Simulation summary

| Compound | Space group | Functional | Compression modulus [GPa] |
|---|---|---|---|
| zirconium tin carbide MAX phase | - | BLYP | 115 |
| ZnIn<sub>2</sub>GeN<sub>4</sub> | #121 | r2SCAN meta-GGA | 158 |
| Rh<sub>3</sub>Ga<sub>2</sub>Al | #123 | r2SCAN meta-GGA | 214 |
| RuCoCu | P-3m1 | DFT (PBEsol) | 233 |